First-principles data

crystal; symmetry; functional; magnetic moment per formula unit [μB]
V6Co5Ge5; I-4; r²SCAN; 1.00